DFT results

We ran SOGGA on Co2GaRu [Fm-3m, cubic] and found that its N(E) within ~0.2 eV of EF is 0.775 states/eV per atom, its mean carrier speed at the Fermi energy is 3.093 10⁵ m/s, its spin polarization around the Fermi energy is -27.06 %, its VRH shear modulus G is 74.02 GPa, its modulus of elasticity (Hill average) is 200.3 GPa and its c11 is 266.7 GPa.
When MgO6W2 [Pbcn, orthorhombic] is calculated with r2SCAN+U, the incompressibility is 171 GPa.
When CrZn4 [I4/m] is calculated with r2SCAN, the reflectivity for light of wavelength 450 nm is 59 %, the reflectivity for light of wavelength 550 nm is 62 %, the reflectivity for light of wavelength 633 nm is 62 % and the reflectivity for light of wavelength 650 nm is 63 %.
When ordered WTiS1.5Te2.5 [P3m1, trigonal] is calculated with HSE12s+SOC, the calculated energy band gap is 0.00 eV.
When an In–Cl defect pair (In_Zn–Cl_Se) in ZnSe (zinc(II) selenide) is calculated with HSE06, the metastable transition level ε(1+/2+) measured from the VBM is 1.64 eV, the metastable transition level ε(1+/2+) measured down from the CBM is 0.78 eV, the metastable transition level ε(0/1+) measured from the VBM is 1.60 eV and the metastable transition level ε(0/1+) measured down from the CBM is 0.81 eV.
We ran r2SCAN and HSE06 on CuO4Y2 [I4/mmm, tetragonal] and found that its ωLO,max is 701 1/cm.
We ran r2SCAN on Al2BaCu2 [I4/mmm, tetragonal] and found that its imaginary dielectric function ε2 (interband only) at 0.5 eV is 19, its imaginary dielectric function ε2 (interband only) at 0.75 eV is 23, its imaginary dielectric function ε2 (interband only) at 1 eV is 36, its imaginary dielectric function ε2 (interband only) at 1.25 eV is 23, its imaginary dielectric function ε2 (interband only) at 1.5 eV is 20 and its imaginary dielectric function ε2 (interband only) at 2 eV is 19.
We ran LDA on AsRbS2 [Cc, monoclinic] (+2% equibiaxial strain in (010)) and found that its mean atomic volume is 29.9 Å³ per atom.